Computed values

formula	space group	functional	average Y Bader charge [e]	average Cu Bader charge [e]	average Ga Bader charge [e]
monoclinic Y4CuGa	No. 15	r2SCAN	1.15	-2.07	-2.51